Computed values

| Crystal | Space group | System | Theory | Remark | Magnetic moment per atom [μ_B/atom] |
|---|---|---|---|---|---|
| ReMgN₃ | No. 69 | - | r²SCAN | - | 0.0 |
| LiPbF3 | R3c | - | r²SCAN | - | 0.0 |
| dichromium boride | No. 70 | - | GGA-PBEsol | - | 0.0 |
| Mn₂Ti₃Si₃ | No. 63 | - | r²SCAN | - | 0.0 |
| PbCd4Al12S21 | Fmm2 | - | r²SCAN | - | 0.0 |
| Zn₂Cu₂Ge₃I₁₂ | No. 2 | - | r2SCAN+rVV10 | - | 0.0 |
| Ta₂Mo₂S₅Te₃ | No. 156 | - | PBEsol+SOC | doubtful | 0.0 |
| ilmenite-type MnSnO3 | R-3 | - | r2SCAN+U | - | 0.0 |
| Mn3Co3Sb4Te2 | P-3m1 | - | r²SCAN | - | 0.6 |
| Fe₃Se | No. 63 | - | LDA | - | 2.0 |
| UBi₂Cs₃Te₆ | No. 12 | - | r2SCAN+rVV10 | - | 0.0 |
| boron oxide | No. 167 | - | r²SCAN | - | 0.0 |
| Heusler MnRu₂Si | - | - | LAK | in its own antiferromagnetic order | 0.0 |
| Sr7LaIr4Ta4O24 | R3 | - | r²SCAN | - | 0.0 |
| Fe₅W₃ | No. 123 | - | GGA-PBEsol | - | 1.1 |
| manganese(II) nitride | - | (101) surface slab, about 11 Å thick, with cadmium in place of the outermost manganese | GGA-PBEsol | doubtful | 1.1 |
| Mn₂Ca₂O₅ | No. 55 | - | r2SCAN+U | - | 0.0 |
| Y₂O₆ | No. 2 | - | r²SCAN | - | 0.0 |
| GaCuNa₂O₄ | No. 10 | - | r2SCAN+U | - | 0.0 |
| TiRbBr₃ | No. 2 | - | r2SCAN+U+rVV10 | - | 0.0 |
| Ni₂Ti₄O | No. 227 | - | r²SCAN | - | 0.4 |
| Ti2VPd | Ama2 | - | r²SCAN | - | 0.0 |
| PtFe₃Mn | No. 107 | - | TASK | - | 2.5 |
| NiPd₃Fe₃Mn | No. 25 | - | mBEEF | - | 1.9 |